Compound, Space group, System, lab value, Theory, Result
O6Rb4, Fdd2, -, O6Rb4 (I-43d): density = 3.53 g/cm³ (273 K), r2SCAN, E_hull 0.0 meV atom⁻¹; cohesive energy 3.02 eV atom⁻¹; N(E_F) 0.41 per eV per atom; γ_band 9.7 mJ/(mol K²); mass per unit volume 3.64 g cm⁻³
WIr, P4/mmm, -, -, r2SCAN, lowest q = 0 optical phonon frequency ν_opt (minus sign if imaginary) 121.5 cm-1; mean coefficient of linear thermal expansion at T = 300 K 5.971 ppm/K; CTE perpendicular to c at 300 K 5.375 ppm/K; CTE ∥ c at 300 K 7.163 ppm/K; Grüneisen parameter at 300 K 2.407; C_P(T = 300 K) 49.12 J/(mol K)
Y5SnTe4, I4/m, -, -, r2SCAN+rVV10, E_hull 4 meV atom⁻¹; cohesive energy 5.00 eV atom⁻¹; N(E_F) 0.44 per eV per atom; γ_band 10.4 mJ/(mol K²); mass per unit volume 6.10 g cm⁻³; SOC-corrected formation energy -1.477 eV atom⁻¹
Ru-Pt-Ag compound Ru2Pt3Ag3, Pmm2, -, -, PBEsol+DMFT, γ 49.256 mJ/(mol K²)
rubidium cerium yttrium sulfide Rb3Ce3YS8, R-3m, -, -, r2SCAN+rVV10, E_hull 18 meV atom⁻¹; cohesive energy 5.09 eV atom⁻¹; N(E_F) 0.92 per eV per atom; γ_band 32.5 mJ/(mol K²); mass per unit volume 3.74 g cm⁻³
sodium tin phosphide Na5SnP3, P2_1/c, -, -, r2SCAN, 50 K vibrational entropy 30.6 J/(mol K); 100 K vibrational entropy 102.6 J/(mol K); 200 K vibrational entropy 222.3 J/(mol K); 298 K vibrational entropy 304.2 J/(mol K); 600 K vibrational entropy 455.4 J/(mol K); 1000 K vibrational entropy 568.8 J/(mol K)
zirconium nickel gallium nitride Zr4NiGaN2, P-6m2, +1.5% (0001) biaxial strain, -, PBEsol+DMFT, γ 17.976 mJ/(mol K²)
francium nitride FrN4, P6/mmm, -, -, r2SCAN+rVV10, E_hull 0.0 meV atom⁻¹; N(E_F) 0.43 per eV per atom; γ_band 5.05 mJ/(mol K²); mass per unit volume 4.45 g cm⁻³; SOC-corrected formation energy -0.209 eV atom⁻¹